Task: estimate the HSE06 hybrid DFT result for a native sulfur interstitial (S$_{i}$) in DyKS$_{2}$ (#166) (remark: further charges may be stable; 4f levels left out).
Answer: E(2+/0) - E$_{VBM}$ 0.45 eV, E$_{CBM}$ - E(2+/0) 2.76 eV, E(0/2-) - E$_{VBM}$ 3.09 eV and E$_{CBM}$ - E(0/2-) 0.13 eV

Q: What does HSE06 hybrid DFT give for a silver vacancy (VAg) in AgGeInTe$_{4}$ (#82)?
A: The E(0/1-) - E$_{VBM}$ is 0.03 eV and the E$_{CBM}$ - E(0/1-) is 1.32 eV.

Q: What does r²SCAN+rVV10 with HSE06 band edges give for silver in an interstitial position (Ag$_{i}$) in cubic InP (#216)?
A: The E(1+/0) - E$_{VBM}$ is 1.41 eV and the E$_{CBM}$ - E(1+/0) is 0.01 eV.

Q: What does DD-RSH-CAM give for manganese substituting for indium (MnIn) in AgCd$_{2}$InS$_{4}$ (#121)?
A: The E(0/1-) - E$_{VBM}$ is 0.46 eV and the E$_{CBM}$ - E(0/1-) is 1.84 eV.

Task: estimate the HSE06 hybrid DFT result for a boron–lithium defect pair (BBe–LiBe) in wurtzite BeO (remark: some electrons of B_Be–Li_Be(-4) may be the host's own; B_Be–Li_Be(-4) may not be converged).
Answer: E(2-/4-) - E$_{VBM}$ 9.00 eV and E$_{CBM}$ - E(2-/4-) 0.58 eV

Q: What does HSE06 hybrid DFT give for a silicon vacancy (VSi) in Ac$_{3}$IS$_{8}$Si$_{2}$ (#15) (remark: further charges may be stable)?
A: The E(4+/2+) - E$_{VBM}$ is 0.14 eV, the E$_{CBM}$ - E(4+/2+) is 3.87 eV, the E(2+/0) - E$_{VBM}$ is 1.50 eV, the E$_{CBM}$ - E(2+/0) is 2.50 eV, the E(0/2-) - E$_{VBM}$ is 1.92 eV and the E$_{CBM}$ - E(0/2-) is 2.09 eV.

Q: What does r2SCAN meta-GGA give for an aluminum–vacancy defect pair (AlHf–VO) in monoclinic HfO$_{2}$?
A: The E(2+/1+) - E$_{VBM}$ is -0.12 eV, the E(1+/0) - E$_{VBM}$ is 3.48 eV, the E(0/1-) - E$_{VBM}$ is 3.83 eV and the E(1-/2-) - E$_{VBM}$ is 4.74 eV.

Task: estimate the r2SCAN meta-GGA result for a beryllium–scandium defect pair (BeGa–ScGa) in wurtzite GaN (#186).
Answer: E(0/1-) - E$_{VBM}$ -0.01 eV